Simulation summary

Task: estimate the r2SCAN+SOC result for free carriers (electrons) in cubic ThP2O7 (remark: The electrons are so heavy that they may hop rather than move in bands, which the calculation assumes).
Answer: maximum PF/τ at 300 K 0.19 ×10¹⁰ W/(m K² s)

Task: estimate the r2SCAN+rVV10 result for CsOH·3H2O (space group P21/c).
Answer: E_hull 0.0 meV/atom, cohesive energy 3.60 eV atom⁻¹ and ρ 2.78 g/cm3